Computed values

In3GaP4 (P-43m), Cr on Ga's site; the study of a defect (r2SCAN, against HSE06's band edges); ΔEf of the defect at midgap under optimal growth conditions for its formation: 1.50 eV
SnTa₂Te₄ (P2₁/c); r2SCAN+rVV10; G-modulus: 23.3 GPa; Young's modulus (Y): 58.1 GPa; transverse contraction ratio: 0.25; volumetric mass density: 8.40 g/cc; bulk modulus −V(∂P/∂V): 28.3 GPa; universal anisotropy factor AU: 6.6
MnCrTi₃(PO₄)₆ (P1); r2SCAN+U; magnetization: 0.19 T
Cu₄(SO₄)Se (P2₁/m); r2SCAN+rVV10; volumetric mass density: 5.47 g/cc; decomposition energy ΔEd (compound minus competing phases): 36 meV atom⁻¹; cohesive energy of the solid: 4.14 eV per atom